Calculated properties

crystal & symmetry & theory & electronic density of states at the Fermi level N(EF) [per eV per atom] \\
\hline
Ag3Pd2La3 & Cmcm & r2SCAN meta-GGA & 0.55 \\
AuAgSr2P2 & P-6m2 & r2SCAN meta-GGA & 0.011 \\
Al3PdCa & P2_1/m & r2SCAN meta-GGA & 0.43 \\
CuAu5Ga4 & C2/m & r2SCAN meta-GGA & 0.31 \\
AlAgSbS4 & Imma & r2SCAN meta-GGA & 0.31 \\
Mn2SrCsI8 & P-3 & r²SCAN+U+rVV10 & 0.62 \\
BaP5 & P2_1/m & r²SCAN+rVV10 & 0.33 \\
Ca2ZnBi2 & Ibam & r²SCAN+rVV10 & 0.066 \\